DFT results

formula  symmetry  case  theory  remark  result  observed
Li2O  Fm-3m  temperature: 300, grain: 20  Boltzmann equation in the hybrid HSE06  -  direction-averaged lattice thermal conductivity κ_lat at room temperature from the HSE06 phonon BTE 20.81 W/m·K; lattice thermal conductivity along the least conductive direction at room temperature (BTE, HSE06) 20.81 W/m·K; κ_L,max/κ_L,min at room temperature (HSE06, BTE) 1.00; average fractional linewidth Γ/ω at room temperature from the HSE06 phonon BTE 2.26 %; off-diagonal share of the lattice thermal conductivity at room temperature in an HSE06 BTE calculation 3.16 %; κ_l,avg (HSE06, T = 300 K, grain size 20 nm) 12.3 W/m·K  -
ZnAlSbTe  R3m  temperature: 300  Boltzmann equation in the hybrid HSE06+D3  -  direction-averaged lattice thermal conductivity κ_lat at room temperature from the HSE06 phonon BTE 18.00 W/m·K; lattice thermal conductivity along the least conductive direction at room temperature (BTE, HSE06) 16.91 W/m·K; κ_L,max/κ_L,min at room temperature (HSE06, BTE) 1.10; average fractional linewidth Γ/ω at room temperature from the HSE06 phonon BTE 0.64 %; off-diagonal share of the lattice thermal conductivity at room temperature in an HSE06 BTE calculation 0.32 %  -
ordered Cs₀.₅Rb₀.₅Al₃GeSb₂  Pm, #6  temperature: 300  Boltzmann equation in the hybrid HSE06  k-mesh untested  direction-averaged lattice thermal conductivity κ_lat at room temperature from the HSE06 phonon BTE 0.85 W/m·K; lattice thermal conductivity along the least conductive direction at room temperature (BTE, HSE06) 0.84 W/m·K; κ_L,max/κ_L,min at room temperature (HSE06, BTE) 1.03  -
CoGa2O4  Fd-3m  temperature: 300  Boltzmann equation in the hybrid HSE06  without scattering by spins  direction-averaged lattice thermal conductivity κ_lat at room temperature from the HSE06 phonon BTE 24.45 W/m·K; lowest principal lattice thermal conductivity κ_lat at room temperature with the HSE06 hybrid functional 24.5 W/m·K; κ_L,max/κ_L,min at room temperature (HSE06, BTE) 1.00  thermal conductivity 13.4 W/(m K) (spinel, single crystal, 298 K)
TaSbO₅  Cc, #9  temperature: 300  Boltzmann equation in the hybrid HSE06  -  direction-averaged lattice thermal conductivity κ_lat at room temperature from the HSE06 phonon BTE 13.79 W/m·K; lowest principal lattice thermal conductivity κ_lat at room temperature with the HSE06 hybrid functional 9.20 W/m·K; κ_L,max/κ_L,min at room temperature (HSE06, BTE) 1.94; average fractional linewidth Γ/ω at room temperature from the HSE06 phonon BTE 1.20 %; off-diagonal share of the lattice thermal conductivity at room temperature in an HSE06 BTE calculation 2.00 %  -